First-principles data

Formula & Space group & lab value & Functional & Result \\
\hline
FrNiGaF$_{6}$ & Imma, #74 & - & r2SCAN+U & energy above hull 0.0 meV/atom; density 5.64 g/cm³; formation energy with spin-orbit coupling -2.810 eV/atom \\
Eu3YV4O16 & C222 & - & r2SCAN & energy above hull 1 meV/atom; cohesive energy 6.18 eV/atom; density 5.05 g/cm³ \\
Ba$_{2}$SiTe$_{2}$Se$_{2}$ & P2$_{1}$/m, #11 & - & r2SCAN+rVV10 & energy above hull 0.0 meV/atom; cohesive energy 4.34 eV/atom; density 5.11 g/cm³; formation energy with spin-orbit coupling -1.524 eV/atom \\
Cs3Pb2Br3Cl4 & Immm & - & r2SCAN+rVV10 & energy above hull 38 meV/atom; cohesive energy 3.26 eV/atom; density 4.18 g/cm³; formation energy with spin-orbit coupling -1.694 eV/atom \\
CaGa$_{4}$O$_{7}$ & Pmn2$_{1}$, #31 & - & r2SCAN & energy above hull 109 meV/atom; cohesive energy 4.97 eV/atom; density 4.21 g/cm³ \\
AmP$_{3}$O$_{9}$ & C222$_{1}$, #20 & - & r2SCAN & energy above hull 0.0 meV/atom; cohesive energy 5.51 eV/atom; density 4.55 g/cm³; formation energy with spin-orbit coupling -2.600 eV/atom \\
LaBiCu$_{2}$O$_{2}$S$_{2}$ & P4mm, #99 & - & r2SCAN & energy above hull 2 meV/atom; cohesive energy 4.71 eV/atom; density 7.18 g/cm³; formation energy with spin-orbit coupling -1.457 eV/atom \\
KTlCr2O8 & P-3 & - & r2SCAN & energy above hull 10 meV/atom; cohesive energy 4.40 eV/atom; density 4.22 g/cm³; formation energy with spin-orbit coupling -1.669 eV/atom \\
GaBr$_{2}$ & Pnna, #52 & GaBr2 (phase not stated): density = 3.471 g/cm³ & r2SCAN+rVV10 & energy above hull 21 meV/atom; cohesive energy 2.82 eV/atom; density 4.15 g/cm³ \\
Cs$_{3}$KTh$_{2}$Te$_{6}$ & C2/m, #12 & - & r2SCAN+rVV10 & energy above hull 13 meV/atom; cohesive energy 4.04 eV/atom; density 5.32 g/cm³; formation energy with spin-orbit coupling -1.451 eV/atom \\
C$_{15}$H$_{18}$Br$_{3}$ClO$_{3}$ & C2, #5 & - & r2SCAN+rVV10 & energy above hull 248 meV/atom; cohesive energy 4.46 eV/atom; density 2.01 g/cm³ \\
ZnGaAlF$_{6}$ & P312, #149 & - & r2SCAN & energy above hull 118 meV/atom; cohesive energy 4.36 eV/atom; density 3.56 g/cm³ \\